[PBEsol] Nb3Mo3N4 (P4mm): unit-cell volume (10 atoms) = 114.1 Å³
[PBEsol] HfZrSnC (P-3m1): unit cell volume (Z = 2) = 138.1 Å³
[rev-vdW-DF2] Bi2Sb2STe5 (Cm): unit-cell volume = 647.2 Å³, number of atoms in the cell = 20
[r2SCAN] PtAl4Si (R-3m): volume of the unit cell (hexagonal axes) = 314.4 Å³, number of atoms in the cell = 18, volume per atom = 17.47 Å³
[PBEsol] V3CrW2 (Amm2): unit cell volume = 161.8 Å³, number of atoms in the cell = 12, volume per atom = 13.48 Å³
[PBEsol] KLaSiS4 (P21/m): cell volume (Z = 2) = 351.1 Å³
[r2SCAN] ZrIrSn (P-62m): volume of the conventional unit cell = 173.5 Å³, number of atoms in the cell = 9, volume per atom = 19.28 Å³
[r2SCAN] WAsSe (Amm2): cell volume = 487.4 Å³, number of formula units Z = 8
[SevenNet-l3i5 (machine-learned potential)] Sr2ZrTiO6 (P4mm): unit-cell volume = 137.0 Å³, number of formula units Z = 1
[HSEsol+SOC] Ni3CuAl2 (P4/mmm): volume of the conventional unit cell = 67.26 Å³, number of atoms in the cell = 6
[r2SCAN] SrBiO3 (R-3): unit cell volume (hexagonal axes) = 470.4 Å³, number of atoms in the cell = 30
[LDA] YHfB4 (P6/mmm): unit-cell volume (Z = 1) = 62.90 Å³